First-principles data

Calculations on LiCd₂GaO₄ (space group I4̄2m, tetragonal) (cell parameters taken from LiZn₂GaO₄) with GGA-PBEsol yield a lowest Γ-point phonon frequency excluding acoustic modes (imaginary reported as negative) of 92.44 1/cm. With HSE06 hybrid DFT, we obtain for LaFeGa₅ (space group P4/mmm, tetragonal) (remark: not the ground state; doubtful) a lowest Γ-point phonon frequency excluding acoustic modes (imaginary reported as negative) of 52.08 1/cm. Calculations on MgHg₃Se₃Te (space group Pmm2, orthorhombic) with MACE-MPA-0 (machine-learned potential) yield a lowest Γ-point phonon frequency excluding acoustic modes (imaginary reported as negative) of -66.76 1/cm. Calculations on Ba₂AgSbO₆ (space group I4/m, tetragonal) with GGA-PBEsol yield a lowest Γ-point phonon frequency excluding acoustic modes (imaginary reported as negative) of 95.44 1/cm. With PET-OMat-S (machine-learned potential), we obtain for Cu₂HgGeS₂Te₂ (space group Fmm2, orthorhombic) (-1.6% isotropic strain within the (010) plane) a lowest Γ-point phonon frequency excluding acoustic modes (imaginary reported as negative) of 23.34 1/cm. With HSE06 hybrid DFT, we obtain for Ta₂W₅ (space group I4/mmm, tetragonal) a lowest Γ-point phonon frequency excluding acoustic modes (imaginary reported as negative) of 73.26 1/cm. With GGA-PBEsol, we obtain for Ti₄C₂SbTe (space group P6̄m2, hexagonal) a lowest Γ-point phonon frequency excluding acoustic modes (imaginary reported as negative) of 85.99 1/cm, a basal-plane ρ_e-ph at 300 K of 21.46 μΩ-cm, a phonon-limited resistivity along the c axis at 300 K of 39.66 μΩ-cm, an electron-phonon interaction constant lambda of 0.335 and a conduction-electron mean free path at 300 K of 6.444 nm. Calculations on CsLiS (space group R3̄m, rhombohedral) with GGA-PBEsol yield a lowest Γ-point phonon frequency excluding acoustic modes (imaginary reported as negative) of 37.24 1/cm. Calculations on ReAg8 (space group I4/mmm) (on the lattice of RePt8) with r2SCAN meta-GGA yield a lowest Γ-point phonon frequency excluding acoustic modes (imaginary reported as negative) of 117.1 1/cm. With r2SCAN meta-GGA, we obtain for Zr₂SiGeO₈ (space group I4̄m2, tetragonal) (+1% isotropic strain within the (110) plane) a lowest Γ-point phonon frequency excluding acoustic modes (imaginary reported as negative) of 128.6 1/cm, a direction-averaged optical dielectric constant of 4.031 and a long-wavelength refractive index n_∞ averaged over polarisation directions of 2.008. With r2SCAN meta-GGA, we obtain for CoNi (space group R3̄m, rhombohedral) a lowest Γ-point phonon frequency excluding acoustic modes (imaginary reported as negative) of 134.6 1/cm. With GFN1-xTB (tight binding), we obtain for SiGe₃ (space group I4̄2d, tetragonal) a lowest Γ-point phonon frequency excluding acoustic modes (imaginary reported as negative) of 69.53 1/cm. Calculations on BeZn₂SeTeS (space group Cm, monoclinic) with r2SCAN meta-GGA yield a lowest Γ-point phonon frequency excluding acoustic modes (imaginary reported as negative) of 48.42 1/cm, a direction-averaged optical dielectric constant of 6.371 and a long-wavelength refractive index n_∞ averaged over polarisation directions of 2.524. With r2SCAN meta-GGA, we obtain for TlCu₃O₂ (space group P2, monoclinic) a lowest Γ-point phonon frequency excluding acoustic modes (imaginary reported as negative) of 21.99 1/cm. With GGA-PBEsol, we obtain for Cd₃SeC₃ (space group P6̄m2, hexagonal) a lowest Γ-point phonon frequency excluding acoustic modes (imaginary reported as negative) of -336.9 1/cm. Calculations on MgZrCuAg (space group F4̄3m, cubic) with SevenNet-0 (machine-learned potential) yield a lowest Γ-point phonon frequency excluding acoustic modes (imaginary reported as negative) of 94.91 1/cm. With GGA-PBEsol, we obtain for KAlS₃ (space group Cmc2₁, orthorhombic) (cell parameters taken from KTlS₃) a lowest Γ-point phonon frequency excluding acoustic modes (imaginary reported as negative) of -150.8 1/cm. Calculations on Cs₂HgSe (space group Fm3̄m, cubic) with GGA-PBEsol yield a lowest Γ-point phonon frequency excluding acoustic modes (imaginary reported as negative) of 37.88 1/cm, a direction-averaged optical dielectric constant of 6.726, a long-wavelength refractive index n_∞ averaged over polarisation directions of 2.593 and a Δn (n_e − n_o) of 0.000. With DFT-LDA, we obtain for Ga₂IBr (space group C2/m, monoclinic) a lowest Γ-point phonon frequency excluding acoustic modes (imaginary reported as negative) of -36.68 1/cm. With DFT-LDA, we obtain for Tl3BiS4 (space group I4/mmm) a lowest Γ-point phonon frequency excluding acoustic modes (imaginary reported as negative) of 40.25 1/cm. Calculations on Ta₂NbV₃Mn₆ (space group Cmmm, orthorhombic) with PET-OMat-S (machine-learned potential) yield a lowest Γ-point phonon frequency excluding acoustic modes (imaginary reported as negative) of 109.5 1/cm. With rVV10, we obtain for AlGa₃Se₄F₄ (space group P3m1, trigonal) (cell parameters taken from AlGa₃S₄F₄) a lowest Γ-point phonon frequency excluding acoustic modes (imaginary reported as negative) of 52.45 1/cm. Calculations on SnSi₄O₉ (space group C2, monoclinic) with MACE-MPA-0 (machine-learned potential) yield a lowest Γ-point phonon frequency excluding acoustic modes (imaginary reported as negative) of 42.60 1/cm. Calculations on FeSi₂ (space group P4/mmm, tetragonal) (uniaxial strain ε = -1% along [001]) with DFT-LDA yield a lowest Γ-point phonon frequency excluding acoustic modes (imaginary reported as negative) of 234.8 1/cm.